DFT results

At the r2SCAN level, CsHoCoSe3 (space group Cmcm) shows a Neel point ignoring 4f magnetism of 78 K, a mean-field ordering temperature excluding 4f moments of 172 K, a Weiss constant θ without 4f-electron moments of -181 K, a magnon bandwidth of 33 meV and a maximum magnon velocity v_max of 20 km s⁻¹.